Calculated properties

r²SCAN run on Ta2Ni3Pt4 (space group C2/m) finished: cell volume V = 253.1 Å³, number of atoms in the cell = 18
WC run on K2LiP (space group R3m) finished: cell volume V (hexagonal axes, 12 atoms) = 377.8 Å³
HSE run on Lu3In3Te5Se (space group Cm) finished: cell volume V = 783.9 Å³, number of formula units Z = 2
r2SCAN+rVV10 run on Sn2GeO6 (space group Pnnm) finished: cell volume V = 199.1 Å³, number of formula units Z = 2
r2SCAN+D4 run on YGaSe2 (space group R-3m) finished: cell volume V (hexagonal axes) = 325.7 Å³, number of formula units Z = 3, volume per atom = 27.14 Å³
HSE run on GaPO4 (space group Pbca) finished: cell volume V (48 atoms) = 746.9 Å³
GGA-PBEsol run on Na2CuAs (space group Cmcm) finished: cell volume V (16 atoms) = 328.2 Å³, volume per atom = 20.51 Å³
r²SCAN run on Be3Ti5Ta2N9 (space group R3m) finished: cell volume V (hexagonal axes) = 516.4 Å³, number of formula units Z = 3, volume per atom = 9.060 Å³
r²SCAN run on Ti2Sn8O5 (space group P21) finished: cell volume V = 707.1 Å³, number of formula units Z = 2
GGA-PBEsol run on MgPd4Cu4 (space group I4/mmm) finished: cell volume V (18 atoms) = 240.1 Å³, volume per atom = 13.34 Å³
SevenNet-l3i5 (machine-learned potential) run on GdPtHgCd (space group F-43m) finished: cell volume V (Z = 4) = 354.8 Å³, volume per atom = 22.18 Å³
r2SCAN+rVV10 run on InBNP (space group Pmm2) finished: cell volume V = 141.7 Å³, number of formula units Z = 2